compound, symmetry, case, functional, remark, E_f [eV per atom], measured
TaSiC2, P-4m2, -, revPBE, doubtful: it includes the strain energy of another functional's geometry, 0.01, -
Mg3P2, P-3m1, -, GGA-PBEsol, -, -0.65, Mg3P2 (Ia-3): formation enthalpy -464.42 kJ/mol (298 K)
Rb2Be3TeSe3, "Cc, #9", -, HSEsol, -, -0.99, -
Cs3GaWO6, P2/m, -, r²SCAN, -, -2.21, -
Zr2TaHfN4, "P-6m2, #187", -, r²SCAN, -, -1.71, -
MoReS2TeSe, Pm, 1 + 1 superlattice, PBE+D3(BJ), -, -0.45, -
Li2PtAu, "P4/mmm, #123", -, GGA-PBEsol, -, -0.50, -
SrAcAlO4, "Cmcm, #63", -, r²SCAN, -, -3.41, -